SevenNet-l3i5 (machine-learned potential) run on YGe3 (space group Cmcm) finished: volume of the conventional unit cell = 335.8 Å³, number of atoms in the cell = 16
r²SCAN run on KAg2Bi (space group Cmmm) finished: cell volume V (Z = 2) = 281.6 Å³
GGA-PBE run on NbMn (space group Cmmm) finished: unit cell volume = 58.22 Å³, number of atoms in the cell = 4
r2SCAN+rVV10 run on Ag16RhSn7Te8S16 (space group P1) finished: unit-cell volume = 1241 Å³, number of formula units Z = 1, volume per atom = 25.85 Å³
SCAN+rVV10 run on Ti3TaIn2 (space group P4/mmm) finished: cell volume V = 109.1 Å³, number of formula units Z = 1
optB88-vdW run on LiZn2GaS4 (space group I-42m) finished: unit cell volume = 328.5 Å³, number of atoms in the cell = 16
r2SCAN+rVV10 run on α-BiI finished: unit cell volume = 1288 Å³, number of atoms in the cell = 32
WC run on LiZrPdGa (space group F-43m) finished: unit cell volume (16 atoms) = 248.2 Å³, volume per atom = 15.51 Å³
r²SCAN run on Ti2Sn (space group P63/mmc) finished: volume of the unit cell (Z = 4) = 224.6 Å³
GGA-PBEsol run on Ni2ZnTi (space group Fm-3m) finished: volume of the conventional unit cell = 194.0 Å³, number of atoms in the cell = 16
r²SCAN run on B20 CoGe (space group P213) finished: conventional cell volume = 96.56 Å³, number of formula units Z = 4
r²SCAN run on Na3Nb3O6(BO3)2 (space group Pc) finished: volume of the conventional unit cell = 944.8 Å³, number of atoms in the cell = 80
HSE run on CdBe3Se4 (space group R3m) finished: cell volume (hexagonal axes) = 472.3 Å³, number of formula units Z = 3
r²SCAN run on ordered PbSe0.8Te0.2 (space group R-3m) finished: volume of the unit cell (hexagonal axes, 30 atoms) = 914.7 Å³
r²SCAN run on Sc2Ni9In (space group R-3m) finished: cell volume (hexagonal axes, Z = 3) = 465.5 Å³
r²SCAN run on S phase (MgCuAl2) finished: conventional cell volume (16 atoms) = 260.0 Å³
PET-OMat-S (machine-learned potential) run on Zr2InS3 (space group P-3m1) finished: unit cell volume (6 atoms) = 133.6 Å³
Stillinger-Weber (force field) run on Cd2ZnSe3 (space group P3m1) finished: unit cell volume = 155.4 Å³, number of formula units Z = 1, volume per atom = 25.89 Å³
GGA-PBEsol run on Sn (space group Cmcm) finished: volume of the unit cell = 902.6 Å³, number of atoms in the cell = 24
GGA-PBEsol run on TaVO5 (space group P21/m) finished: conventional cell volume = 179.6 Å³, number of atoms in the cell = 14
PET-OMat-S (machine-learned potential) run on In2ScAl2N5 (space group R3m) finished: unit-cell volume (hexagonal axes) = 406.6 Å³, number of formula units Z = 3, volume per atom = 13.55 Å³
PET-OMat-S (machine-learned potential) run on InBAsP (space group Pmm2) finished: unit cell volume (Z = 1) = 77.22 Å³
r²SCAN run on In3C (space group P-3m1) finished: unit-cell volume = 175.2 Å³, number of atoms in the cell = 8
GGA-PBEsol run on TaMo2MnRu2 (space group I4/mmm) finished: unit cell volume (24 atoms) = 342.9 Å³